Computed values

Crystal  Space group  Method  Result
CsNbO4Rb2  I-42m  PBEsol  unit cell volume 391.7 Å³; number of atoms in the cell 16
GeNiTe  Pmn2_1  r2SCAN  conventional cell volume (6 atoms) 114.7 Å³
TlGeP  P3m1  r2SCAN  conventional cell volume (Z = 2) 155.9 Å³; volume per atom 25.98 Å³
SmZn5  P6/mmm  r2SCAN+rVV10  unit-cell volume (6 atoms) 100.3 Å³
O2Ru  Pbcn  r2SCAN  volume of the conventional unit cell (12 atoms) 124.1 Å³
F7SnY  P2_1  rev-vdW-DF2  unit-cell volume 268.2 Å³; number of atoms in the cell 18
SSbSc2  C2/m  PBEsol  cell volume V (8 atoms) 163.5 Å³
Sc2Te3  Fddd  HSE06  cell volume V (80 atoms) 2410 Å³
CuS2Sc  P3m1  HISS+SOC  volume of the unit cell 73.60 Å³; number of formula units Z 1
GeSi9W5  Imm2  PET-OMAD-S (machine-learned potential)  volume of the unit cell 405.9 Å³; number of formula units Z 2
I3La4Sn2  P-3m1  optB86b-vdW  cell volume 336.5 Å³; number of formula units Z 1
Al2CuSc3  P4/mmm  PBEsol  volume of the conventional unit cell (Z = 1) 108.9 Å³
GePbO2  P4mm  rev-vdW-DF2  unit cell volume 66.03 Å³; number of formula units Z 1
1T-Te2Zr  -  r2SCAN+rVV10  volume of the unit cell (Z = 1) 92.73 Å³
Cr12Ga2Se24Zn3  I-4m2  r2SCAN  cell volume (82 atoms) 1749 Å³; volume per atom 21.33 Å³
Fe2O3  C2  r2SCAN+U  volume of the conventional unit cell 726.6 Å³; number of atoms in the cell 70
Co2LiNaO4  P6_3/mmc  r2SCAN+rVV10  conventional cell volume (16 atoms) 136.6 Å³
BiCs8Te  P4mm  rev-vdW-DF2  unit cell volume 721.8 Å³; number of atoms in the cell 10
TiMoRu3Co3  P-4m2  SevenNet-0 (machine-learned potential)  cell volume 104.2 Å³; number of atoms in the cell 8
Na2SbSe3Tl  P2_13  r2SCAN+rVV10  cell volume (Z = 4) 761.6 Å³
PbTi2SnS6  P4/mmm  SevenNet-l3i5 (machine-learned potential)  volume of the unit cell 217.0 Å³; number of formula units Z 1; volume per atom 21.70 Å³
FeMnNi5Pt  Immm  PBEsol  unit cell volume (32 atoms) 365.1 Å³
AuBiTe4  P2/m  PBEsol  unit cell volume (6 atoms) 179.7 Å³; volume per atom 29.95 Å³
CsRbScTlCl6  F-43m  PBEsol  unit-cell volume 1292 Å³; number of atoms in the cell 40; volume per atom 32.29 Å³